Computed values

CdI2-type zirconium diselenide, Ta_Zr defect, growth conditions most conducive to defect formation
functional: r2SCAN+rVV10 with HSE06 band edges
formation energy with Fermi level in mid gap: 0.27 eV

majindeite (Mg2Mo3O8), Dy_Mg defect, Wyckoff position 2b at (1/3, 2/3, 0.44), growth conditions that minimize the defect formation energy
functional: r2SCAN with HSE06 band edges
remark: further charges may be stable
formation energy with Fermi level in mid gap: 0.75 eV

orthorhombic In2AlN3 (space group Cmc21, #36), N_Al defect, μ_i fixed by the host's decomposition phases
functional: r2SCAN with HSE06 band edges
remark: further charges may be stable
formation energy with Fermi level in mid gap: 5.98 eV

triclinic ordered CaZr0.5Ti0.5SiO5 (space group P-1, #2), P_Si defect, growth conditions most conducive to defect formation
functional: r2SCAN with HSE06 band edges
remark: further charges may be stable
formation energy with Fermi level in mid gap: -0.87 eV

devitrite (Na2Ca3Si6O16), F_O defect, 2i, frac. coords. 0.12 0.74 0.86, growth conditions minimizing the defect's E_form
functional: r2SCAN with HSE06 band edges
formation energy with Fermi level in mid gap: 0.43 eV

orthorhombic HgP2 (space group Pna21, #33), C_P defect, 4a site at x = 0.01, y = 0.73, z = 0.15, growth conditions giving the lowest defect formation energy
functional: r2SCAN with HSE06 band edges
formation energy with Fermi level in mid gap: 2.19 eV

monoclinic ordered CaSe0.2S0.8 (space group C2/m, #12), N_Se defect, growth conditions most conducive to defect formation
functional: r2SCAN with HSE06 band edges
formation energy with Fermi level in mid gap: 1.35 eV

β-silicon nitride, N_i defect, growth conditions most conducive to defect formation
functional: r2SCAN with HSE06 band edges
formation energy with Fermi level in mid gap: 5.55 eV

Pb2(BO3)Br (space group P321), O vacancy, in the growth that favours it most
functional: r2SCAN with HSE06 band edges
remark: further charges may be stable
formation energy with Fermi level in mid gap: 2.28 eV

orthorhombic ordered In0.5Ga0.5N (space group Pmc21, #26), In_Ga defect, μ_i fixed by the host's decomposition phases
functional: r2SCAN with HSE06 band edges
formation energy with Fermi level in mid gap: 0.13 eV

ceria (CeO2), Fe on Ce's site, in the growth that favours it most
functional: r2SCAN with HSE06 band edges
remark: further charges may be stable
formation energy with Fermi level in mid gap: 3.02 eV

kesterite Cu2ZnGeS4 (space group I-4), Zn on Ge's site, in the growth that favours it most
functional: r2SCAN with HSE06 band edges
formation energy with Fermi level in mid gap: 1.11 eV

Cd2SiAs4 (space group Pnma), S on As's site, site 4c at 0.1 0.25 0.96, in the growth that favours it most
functional: r2SCAN with HSE06 band edges
remark: further charges may be stable
formation energy with Fermi level in mid gap: 0.98 eV

rhombohedral Ga3O3(PO4) (space group R3m, #160), S_O defect, 9b lattice site, (x, y, z) = (0.21, 0.79, 0.77), growth limit where this defect forms most easily
functional: r2SCAN with HSE06 band edges
remark: further charges may be stable
formation energy with Fermi level in mid gap: 1.50 eV

tetragonal BaMgO2 (space group P4/nmm, #129), Mg_i defect, growth conditions most conducive to defect formation
functional: r2SCAN with HSE06 band edges
remark: further charges may be stable
formation energy with Fermi level in mid gap: 0.21 eV

cubic Ba2InSbO6 (space group Fm-3m, #225), N_O defect, growth conditions most conducive to defect formation
functional: r2SCAN with HSE06 band edges
formation energy with Fermi level in mid gap: 3.08 eV